Calculated properties

Crystal, Symmetry, Case, Functional, Remark, Result
Au(111)/Ba4As2O(001) interface, -, -, r2SCAN+rVV10, this method failed a lab check: work of separation, interface separation energy 1.33 J/m2
monoclinic Zn4Au3Ni2, C2/m, -, r²SCAN, -, second-order elastic constant C46 -1.7 GPa
Ruddlesden-Popper TiSr2O4, I4/mmm, point defect Li_Sr, r2SCAN with HSE06 band edges, -, emission FWHM at 300 K for electron capture in charge state 0 0.66 eV
monoclinic MoSrF5, C2/c, -, r2SCAN+U, -, antiferromagnetic ordering temperature 0.81 K; T_MF 2.5 K; paramagnetic Curie temperature θ_p -2.1 K; width of the magnon spectrum 0.48 meV; maximum magnon velocity 0.22 km s⁻¹; slowest magnon speed 0.05 km s⁻¹
tetragonal Ni2Ca5As, I4/mcm, -, r²SCAN, -, unscreened Drude plasma energy 2.25 eV; smallest principal value of unscreened ħω_p 1.21 eV; lowest plasmon energy ħω_pl 10.96 eV; solar absorptivity of the opaque material 54 %; light transmittance τ_v of a 10 nm layer 40 %; hyperbolic bandwidth 0.00 eV
triclinic GaInZnSeS3, P1, -, r²SCAN, -, second-order elastic constant C11 60.7 GPa; second-order elastic constant C12 29.6 GPa; second-order elastic constant C13 35.9 GPa; second-order elastic constant C22 61.4 GPa; second-order elastic constant C23 36.1 GPa; second-order elastic constant C33 64.3 GPa
BaBi2Ta2O9, I4/mmm, holes, HSE06+SOC, -, Seebeck coefficient at 900 K and a carrier concentration of 1e+18 cm⁻³ 793 μV K⁻¹; Seebeck coefficient at 900 K and a carrier concentration of 1e+19 cm⁻³ 595 μV K⁻¹; Seebeck coefficient at 900 K and a carrier concentration of 1e+20 cm⁻³ 398 μV K⁻¹; Seebeck coefficient at 900 K and a carrier concentration of 1e+21 cm⁻³ 208 μV K⁻¹
MnRuPtZn, F-43m, -, r²SCAN, -, absolute value of the spin moment μ_S at the Mn site (SOC included) 3.63 μB
tetragonal Hf8N5, P-4m2, -, r²SCAN, -, volume 14.2 Å^3/atom
monoclinic Mo2Nb2Ti5, C2/m, -, r²SCAN, -, niobium electric field gradient (V_zz) -2.82 ×10²¹ V/m²; Nb-site field-gradient asymmetry parameter 0.08; absolute value of the nuclear quadrupole coupling constant of niobium 21.8 MHz; highest nuclear quadrupole resonance frequency of niobium 3.63 MHz; molybdenum electric field gradient (V_zz) 2.79 ×10²¹ V/m²; Mo-site field-gradient asymmetry parameter 0.40
CaAg10Zn2, Fmmm, -, r²SCAN, -, calculated VBM–CBM gap 0.00 eV
Sr2Sc3Bi4, P21/c, -, r2SCAN+rVV10, -, absolute value of the spin moment μ_S at the Sc site (SOC included) 0.24 μB; total spin magnetic moment with spin-orbit coupling 1.06 μB per formula unit
orthorhombic Ni4Sc3Ge2Si2, Immm, -, r²SCAN, -, unscreened Drude plasma energy 2.78 eV; smallest principal value of unscreened ħω_p 2.20 eV; lowest plasmon energy ħω_pl 17.46 eV; solar absorptivity of the opaque material 50 %; light transmittance τ_v of a 10 nm layer 23 %; hyperbolic bandwidth 0.00 eV
orthorhombic Sn4AuPd5, Immm, -, r²SCAN, -, Sn 5p PDOS per atom integrated over occupied states 2.5; occupied Sn 5p band centre relative to E_F -3.57 eV
"non-crystalline Hf–Al–Ti–O (20.8 at.% Hf, 12 at.% Al, 2.5 at.% Ti and 64.7 at.% O)", -, -, r2SCAN+rVV10, a learned potential made the glass, volumetric mass density 7.350 g/cc; elastic modulus 146.839 GPa; mean coordination of the cations 5.759; mean nearest-neighbour bond distance 2.018 Å; formation energy per atom -3.534 eV/atom
tetragonal TcKP, P4/nmm, -, r2SCAN+rVV10, -, imaginary part of the interband dielectric function at 3 eV 6.0; imaginary part of the interband dielectric function at 5 eV 2.9